DFT results

compound	space group	functional	result
MoPt6Ni5	Immm	PET-OMat-S (machine-learned potential)	unit cell volume 327.5 Å³; number of atoms in the cell 24; volume per atom 13.64 Å³
LaLuSc₂O₆	P3̄m1, No. 164	CHGNet 0.3.0 (machine-learned potential)	unit cell volume 143.6 Å³; number of formula units Z 1; volume per atom 14.36 Å³